Calculations on AlPd<sub>4</sub>Mg<sub>2</sub>La [R-3m, rhombohedral] with r²SCAN yield a Re ε<sub>r</sub> at 633 nm wavelength of -10 and an imaginary part of the dielectric constant at a wavelength of 633 nm of 10.